Simulation summary

1. rhombohedral Al36IrTi36Zr35 (R-3m), element: Ir: r²SCAN, harmonic, at constant volume constant-volume heat capacity at 298 K (r2SCAN, harmonic approximation) 2452 J/(mol K)
2. hexagonal Ca2Ge3Pd (P6/mmm): r²SCAN, harmonic, at constant volume constant-volume heat capacity at 298 K (r2SCAN, harmonic approximation) 142.2 J/(mol K)
3. MgBe3O4 (Pmn21): r²SCAN, harmonic, at constant volume constant-volume heat capacity at 298 K (r2SCAN, harmonic approximation) 114.4 J/(mol K)
4. trigonal As3In5Se3 (P31m): r²SCAN, harmonic, at constant volume constant-volume heat capacity at 298 K (r2SCAN, harmonic approximation) 263 J/(mol K)
5. hexagonal Rb3SSe2 (P-62m): r²SCAN, harmonic, at constant volume constant-volume heat capacity at 298 K (r2SCAN, harmonic approximation) 145.2 J/(mol K)
6. Sc2O3 (P-3m1): r²SCAN, harmonic, at constant volume constant-volume heat capacity at 298 K (r2SCAN, harmonic approximation) 95.0 J/(mol K); vs expt.: Sc2O3 (Mn2O3 type, Ia-3): heat capacity 94.2 J/(mol K) (298 K)
7. B1 titanium monocarbide (TiC): r²SCAN, harmonic, at constant volume constant-volume heat capacity at 298 K (r2SCAN, harmonic approximation) 33.8 J/(mol K); vs expt.: heat capacity 33.4 J/(mol K) (294.9 K, corrected for impurities)
8. CoMn4N5 (I4/m): r²SCAN, harmonic, at constant volume constant-volume heat capacity at 298 K (r2SCAN, harmonic approximation) 201 J/(mol K)
9. B2 CuY: r²SCAN, harmonic, at constant volume constant-volume heat capacity at 298 K (r2SCAN, harmonic approximation) 48.6 J/(mol K)
10. cubic AlBi8Ga7 (F-43m): r²SCAN+rVV10, harmonic, at constant volume constant-volume heat capacity at 298 K (r2SCAN, harmonic approximation) 384 J/(mol K)
11. orthorhombic BS3Sc4 (Cmmm): r²SCAN, harmonic, at constant volume constant-volume heat capacity at 298 K (r2SCAN, harmonic approximation) 172.0 J/(mol K)
12. tetragonal Cu8Si (I4/mmm): r²SCAN, harmonic, at constant volume constant-volume heat capacity at 298 K (r2SCAN, harmonic approximation) 210.6 J/(mol K)